Compound & Space group & Method & Volume [Å³/atom] \\
\hline
Mg2V3O8 & P63mc & r²SCAN+U & 10.5 \\